First-principles data

When Y substituting for Sr (site 3 of 3) in SrSiO3 [P-1] (1 in 6) is calculated with r2SCAN+rVV10, the energy of substitution is 1.4 eV.
When monoclinic Na3Mn2TaSe6 [C2/m, No. 12] is calculated with DFT (r2SCAN), the E_hull is 22 meV/atom, the atomisation energy per atom is 3.82 eV atom⁻¹, the ρ_calc is 5.19 g/cm³ and the energy of formation including the spin-orbit interaction is -1.084 eV atom⁻¹.
We ran DFT (r2SCAN) on monoclinic Sc(O2)(PO4) [P21/c, No. 14] and found that its elastic constant C46 is 1.9 GPa.
When monoclinic OsIrSiP7 [P21, No. 4] is calculated with DFT (r2SCAN), the E_form is -0.5 eV atom⁻¹.
When C6H12MgO14P2 [P-1] is calculated with r2SCAN+rVV10, the elastic constant C11 is 48.9 GPa, the elastic constant C12 is 19.5 GPa, the elastic constant C13 is 23.3 GPa, the elastic constant C22 is 81.6 GPa, the elastic constant C23 is 17.0 GPa and the elastic constant C33 is 39.3 GPa.
We ran hybrid DFT (HSE06) on cubic Sr2VGeO6 [Fm-3m, No. 225] (+2.25% shear deformation between [001] and [110]) and found that its largest local magnetic moment (spin contribution) is 0.957 μB.
We ran PBE0 on monoclinic Zn2Zr3O8 [C2/m, No. 12] and found that its lowest Γ-point phonon frequency excluding acoustic modes (imaginary reported as negative) is 81.24 cm⁻¹.
We ran r2SCAN+U on double perovskite La2NiIrO6 and found that its elastic constant C44 is 72.9 GPa, its elastic constant C55 is 45.1 GPa, its elastic constant C66 is 74.5 GPa, its elastic constant C15 is 5.9 GPa, its elastic constant C25 is -0.2 GPa and its elastic constant C35 is -8.6 GPa.
We ran DFT (r2SCAN) on stannite CuZn2InS4 [I-42m, No. 121] and found that its bulk modulus K is 76 GPa.
We ran hybrid DFT (HSE06) on triclinic C20H14SSe [P-1, No. 2] and found that its computed band-gap energy is 4.5 eV.
When rhombohedral Au5Sn [R32, No. 155] is calculated with hybrid DFT (HSE06), the lowest Γ-point phonon frequency excluding acoustic modes (imaginary reported as negative) is 38.74 cm⁻¹.
We ran r2SCAN+rVV10 on Im-3m W(100) on R-3m LaCuO2(01-12) (remark: this method failed a lab check: work of separation) and found that its ideal work of separation (W_sep) is 2.59 J/m^2.
We ran r2SCAN+rVV10 on monoclinic K3Pb2NpS6 [C2/m, No. 12] and found that its electron effective mass along [100] is 5.8 m₀, its electron effective mass along b is 26 m₀ and its m_e* (⊥ ab) is 32 m₀.
When tetragonal La2Mg5Si3 [P4mm, No. 99] is calculated with hybrid DFT (HSE06), the computed band-gap energy is 0.0 eV.
When tetragonal SrAu6Zn [P4/mmm, No. 123] is calculated with DFT (r2SCAN), the orbital-resolved DOS at E_F for Sr 4d (eV⁻¹ per Sr atom) is 0.44, the orbital-resolved DOS at E_F for Au 5d (eV⁻¹ per Au atom) is 0.094 and the orbital-resolved DOS at E_F for Zn 3d (eV⁻¹ per Zn atom) is 0.006.
When triclinic C15H13MnNO5 [P-1, No. 2] is calculated with r2SCAN+rVV10, the K/G is 2.06, the compressional wave velocity is 4.80 km/s, the v_t is 2.61 km/s, the mean sound speed is 2.91 km/s, the Debye temperature is 404 K and the κ_ph,min is 1.2 W/m-K.
When tetragonal NbMoIr2 [P4/mmm, No. 123] is calculated with DFT (r2SCAN), the shear modulus is 147 GPa, the E-modulus is 379 GPa, the Poisson's ratio (μ) is 0.29, the ρ_calc is 15.6 g/cm³, the bulk modulus is 303 GPa and the Ranganathan–Ostoja-Starzewski anisotropy index is 0.85.
When the (100) surface plane of tetragonal BaIrGe3 [I4mm, No. 107] (BaIrGe3-terminated, with BaIrGe3 beneath) is calculated with DFT (r2SCAN), the workfunction is 3.6 eV.
We ran DFT (r2SCAN) on tetragonal Ag4SbS5 [I4/m, No. 87] and found that its orbital-resolved DOS at E_F for Ag 4d (eV⁻¹ per Ag atom) is 0.23, its orbital-resolved DOS at E_F for Sb 5s (eV⁻¹ per Sb atom) is 0.28, its orbital-resolved DOS at E_F for Sb 5p (eV⁻¹ per Sb atom) is 0.11 and its orbital-resolved DOS at E_F for S 3p (eV⁻¹ per S atom) is 0.60.
We ran r2SCAN with HSE06 band edges on Pr on Sr's site in Sr2GaNbO6 [I4/m] (remark: further charges may be stable; 4f levels left out) and found that its (0/1+) thermodynamic transition level above the valence band edge is 4.22 eV.
When orthorhombic Fe7Cu4Si3 [Cmmm, No. 65] is calculated with DFT (r2SCAN), the atomic volume is 11 A^3/atom.
We ran hybrid DFT (HSE06) on orthorhombic ThTe3 (thorium tritelluride) [Cmcm, No. 63] and found that its computed band gap of the monolayer is 1.33 eV.
When CaTa6C3S6 [C2/m] is calculated with DFT (r2SCAN), the wavelength at the reflectance minimum is 670 nm and the reflectivity at the dip wavelength is 24 %.
When Ba2S3 [I41md] is calculated with hybrid DFT (HSE06), the computed smallest direct band-gap energy E_g,dir is 2.60 eV and the computed band gap with SOC is 2.60 eV.
We ran r2SCAN+rVV10 on triclinic C14H15NO [P-1, No. 2] and found that its computed band-gap energy is 3.5 eV.
We ran DFT (r2SCAN) on orthorhombic Bi4O4Se3 [Amm2, No. 38] and found that its highest frozen-ion linear electro-optic coefficient is 1.81 pm/V.
When cubic AcCuO3 [Pm-3m, No. 221] is calculated with DFT (r2SCAN), the average Bader charge of Cu is 1.39 e, the average Bader charge of Ac is 2.30 e and the average Bader charge of O is -1.23 e.
We ran DFT (r2SCAN) on monoclinic Hg2Ti3O8 [C2/c, No. 15] and found that its computed band-gap energy is 2.2 eV.
When the (10-11) surface plane of hexagonal Ti5Ga4 [P63/mcm, No. 193] (Ga-terminated, with Ti and Ga beneath) is calculated with DFT (r2SCAN), the workfunction is 4.2 eV.
We ran DFT (r2SCAN) on monoclinic InGa3N4 [Cm, No. 8] and found that its K/G is 1.93, its compressional wave velocity is 6.86 km/s, its v_t is 3.80 km/s, its mean sound speed is 4.23 km/s, its Debye temperature is 545 K and its κ_ph,min is 1.5 W/m-K.
When tetragonal TiZnBi [I4/mmm, No. 139] is calculated with DFT (r2SCAN), the unit cell dimension a is 4.209 Å, the unit cell dimension c is 13.82 Å, the ρ_calc is 8.745 g/cm³ and the mean nearest-neighbor separation is 2.836 Å.
When tetragonal BaRhPdIn2 [P4/nmm, No. 129] is calculated with DFT (r2SCAN), the σ_abs/V for a small spherical nanoparticle in water at λ = 400–700 nm is 28 μm²/μm³ and the σ_abs/V for a small spherical nanoparticle in water at λ = 700–1350 nm is 5.7 μm²/μm³.